Calculated properties

Formula & Space group & System & Functional & Remark & Result & measured \\
\hline
CsPuSF2 & Cmcm & - & HSE06 hybrid DFT & - & theoretical energy gap 1.04 eV & - \\
wolframite-type ZnWO4 (010) grown on trigonal SiO2 (01-11) & - & - & r²SCAN+rVV10 & - & work per unit area to separate the interface into two free surfaces 0.64 J m⁻²; minimum distance across the interface d_min 1.66 Å; interface dipole potential -0.79 eV & - \\
C6H16FeN2O6P2 & P-1, no. 2 & recoil-free γ-ray resonance absorption by iron-57 & r²SCAN+rVV10 & - & isomer shift at Fe nuclei relative to bcc Fe -0.26 mm/s; Mössbauer quadrupole splitting of iron -0.57 mm/s; electric field gradient V_zz at Fe -3.26 ×10²¹ V/m²; iron electric field gradient (EFG) asymmetry parameter 0.60 & - \\
ZrIrSi & Pnma & - & GGA-PBEsol & - & volume 15.8 Å³ per atom & - \\
ZrHfSi & Fmmm, no. 69 & - & r2SCAN meta-GGA & - & volume 18.9 Å³ per atom & - \\
PdBaF4 & I4/mcm, no. 140 & - & r2SCAN meta-GGA & - & average partial charge on barium by Bader partitioning 1.75 e; average partial charge on palladium by Bader partitioning 1.13 e; average partial charge on fluorine by Bader partitioning -0.72 e & - \\
BaZn2In2 & I4/mmm & - & r2SCAN meta-GGA & - & n(In 5p) per atom summed over filled states 3.1; In 5p-band center vs. E_F (occupied states) -2.11 eV & - \\
ZnB2Se4 & I-4, no. 82 & - & r²SCAN+rVV10 & - & ρ_calc 5.18 g/cc; energy above the lowest-energy combination of other phases 33 meV per atom; atomisation energy per atom 3.93 eV per atom & - \\
M-gadolinium niobate & - & uniaxial ε_[010] = +2%, ε_⊥ = 0 & GGA-PBEsol & doubtful & effective mass of electrons 3.70 m_e & - \\
Sn3Pb2Se6 & C2/m, no. 12 & - & r²SCAN+rVV10 & - & electric field gradient V_zz at Pb 8.24 ×10²¹ V/m²; lead electric field gradient (EFG) asymmetry parameter 0.10 & - \\
CuBO2 & I-42d & - & r²SCAN + SOC & The undoped crystal's own electrons and holes change the coefficient by 10 μV/K or more up to 10¹⁹ per cm³ at 900 K, and the second set's often at heavier doping and lower temperature too. Those values, of which some even have their sign reversed, hang on the gap, and on giving electrons and holes the same relaxation time. r2SCAN usually makes a gap too narrow. HSE06 gives these bands a gap of 2.85 eV; The holes are so heavy that they may hop rather than move in bands, which the calculation assumes & undoped Seebeck coefficient at 900 K -560 uV/K & - \\
NiIr2Ge3 & R-3c & - & r2SCAN meta-GGA & - & density of states at the Fermi level with spin-orbit coupling 0.40 per eV per atom & - \\
AgYSe2 & P2_12_12_1, no. 19 & - & r2SCAN meta-GGA & - & electron effective mass m_n* (density of states) 1.6 m_e; 300 K effective density of conduction-band states N_C 5.2e+19 cm⁻³; energy separation between the two lowest conduction bands 0.00 eV; effective hole mass 0.60 m_e; valence-band density-of-states effective mass 0.60 m_e; effective density of states in the valence band at 300 K 1.2e+19 cm⁻³ & - \\
Y2Pd3AuGe4 & P-4m2 & - & r2SCAN meta-GGA & - & ρλ along the worst axis 16.4 ×10⁻¹⁶ Ω m² & - \\
Y4O4Se3 & Amm2, no. 38 & - & r2SCAN meta-GGA & - & theoretical minimum vertical gap between the valence and conduction bands 1.52 eV & - \\
B-type yttrium oxide & - & - & PBE0 & - & total (electronic + ionic) dielectric constant 20.1 & Y2O3 (Ia-3): static permittivity 15 (gate dielectric) \\